Simulation summary

DFT-PBEsol predicts that Mg₂Sc₂Cu₄B [I4/mmm, #139] has an atomic volume of 15.0 Å3/atom.